DFT results

orthorhombic Sr4BiS2 (Cmcm, orthorhombic) / r²SCAN+rVV10 / number of electrons outside the atoms per formula unit 0.33